First-principles data

When GeS2 (space group Fdd2) is calculated with HSE06 (remark: doubtful: it relaxed to a cell whose proportions differ from the given one's by over 8%), the volume of the conventional unit cell (72 atoms) is 2078 Å³.
We ran SCAN on niobium digermanide (space group I4/mmm, #139) and found that its conventional cell volume is 95.97 Å³ and its number of formula units Z is 2.
We ran r2SCAN on Y3MgSn2 (space group P-3m1, #164) and found that its unit cell volume (6 atoms) is 159.4 Å³.
When Ti3MoGe2 (space group P2/m, #10) is calculated with r2SCAN, the unit cell volume (6 atoms) is 92.90 Å³ and the volume per atom is 15.48 Å³.
When wurtzite zinc telluride is calculated with LDA, the unit cell volume (4 atoms) is 111.9 Å³ and the volume per atom is 27.97 Å³.
We ran r2SCAN+rVV10 on PbThF8 (space group P-1, #2) and found that its cell volume (20 atoms) is 274.6 Å³.
We ran PBEsol+D3(BJ) on cubic cesium sodium lanthanum bromide and found that its volume of the conventional unit cell is 1424 Å³ and its number of formula units Z is 4.
We ran PBEsol on Zr2C (space group P-3m1) and found that its unit cell volume is 50.75 Å³ and its number of atoms in the cell is 3.
We ran rev-vdW-DF2 on Cu2GeTe2 (space group R-3m, #166) and found that its conventional cell volume (hexagonal axes, 15 atoms) is 336.4 Å³ and its volume per atom is 22.43 Å³.
We ran rVV10 on Sr5Se4Te (space group I4/m, #87) and found that its cell volume is 649.2 Å³ and its number of atoms in the cell is 20.
When MgGa2Se2S2 (space group R-3m, #166) is calculated with r2SCAN+rVV10, the conventional cell volume (hexagonal axes, Z = 3) is 471.9 Å³ and the volume per atom is 22.47 Å³.
We ran r2SCAN on Ag3Sn (space group Fm-3m) and found that its unit-cell volume (Z = 4) is 304.2 Å³ and its volume per atom is 19.02 Å³.